DFT (PBE) predicts that Ga5AlN6 (P3m1) has a volume of the unit cell (12 atoms) of 140.3 Å³.
HSE06 hybrid DFT predicts that Sn₅S₂Se₂Te (R3m, #160) has a unit cell volume (hexagonal axes, 30 atoms) of 827.5 Å³ and a volume per atom of 27.58 Å³.
r2SCAN meta-GGA predicts that NiCu₆Zn (P4/mmm, #123) has a unit cell volume of 92.05 Å³, a number of formula units Z of 1 and a volume per atom of 11.51 Å³.
DFT (PBE) gives BaSrZr₂Te₆ (P6̄m2, #187) a unit cell volume of 343.1 Å³ and a number of atoms in the cell of 10.
SevenNet-l3i5 (machine-learned potential) gives hafnium titanate (Pc, #7) a volume of the unit cell (12 atoms) of 132.4 Å³ and a volume per atom of 11.03 Å³.
r2SCAN meta-GGA predicts that MnAl31O48 (P1) has a unit cell volume (80 atoms) of 684.0 Å³.
DFT-LDA gives KSe8 (I-4m2) a unit cell volume of 553.7 Å³ and a number of formula units Z of 2.
MACE-MPA-0 (machine-learned potential) predicts that CaPbSn₂Te₃S (C2/m, #12) has a unit-cell volume of 1026 Å³, a number of atoms in the cell of 32 and a volume per atom of 32.07 Å³.
r²SCAN+U predicts that Sr₂MnOF₅ (C2/m, #12) has a volume of the unit cell of 459.7 Å³ and a number of formula units Z of 4.
r2SCAN meta-GGA gives BaIn₂Pb₂ (I4/mmm, #139) a cell volume V of 333.0 Å³ and a number of atoms in the cell of 10.
DFT (PBEsol) predicts that face-centered cubic gold has a unit cell volume of 69.01 Å³ and a number of atoms in the cell of 4.
DFT (PBE) predicts that FeRhAl2 (Fm-3m) has a unit cell volume of 204.2 Å³, a number of formula units Z of 4 and a volume per atom of 12.76 Å³.
r2SCAN meta-GGA gives MgZnS2 (Cm) a unit cell volume (16 atoms) of 337.9 Å³.
r²SCAN+rVV10 gives Ba₆MgZnO₈ (R32, #155) a unit cell volume (hexagonal axes, 48 atoms) of 887.0 Å³.
r2SCAN meta-GGA predicts that YHfNi₂As₂ (P6₃/mmc, #194) has a unit-cell volume (12 atoms) of 202.2 Å³ and a volume per atom of 16.85 Å³.
PET-MAD-S 1.6 (machine-learned potential) gives KCdFBrCl (Cm, #8) a unit cell volume of 1028 Å³ and a number of formula units Z of 8.
HSE06 hybrid DFT gives KLiZrF₆ (P312, #149) a volume of the unit cell of 147.7 Å³ and a number of formula units Z of 1.
r2SCAN meta-GGA gives Cs5Co9CuAs10 (P4/n) a unit cell volume of 1102 Å³ and a number of atoms in the cell of 50.
r2SCAN meta-GGA gives Mg3Ti2B2O4 (R-3m) a conventional cell volume (hexagonal axes) of 302.6 Å³, a number of atoms in the cell of 33 and a volume per atom of 9.170 Å³.
r²SCAN+rVV10 predicts that MgCd3SeTe2S (Pm) has a conventional cell volume (8 atoms) of 240.2 Å³ and a volume per atom of 30.02 Å³.
TPSS predicts that iron monosilicide (Pm3̄m, #221) has a cell volume of 20.46 Å³ and a number of formula units Z of 1.
DFT (PBEsol) gives ScPt2Zn (P4/mmm) a cell volume V (Z = 1) of 62.25 Å³.
r2SCAN meta-GGA predicts that GaAlP₂ (P3m1, #156) has a unit-cell volume of 81.70 Å³, a number of atoms in the cell of 4 and a volume per atom of 20.43 Å³.
r²SCAN+rVV10 gives VSe₃ (P2₁/m, #11) a unit cell volume of 484.6 Å³ and a number of atoms in the cell of 24.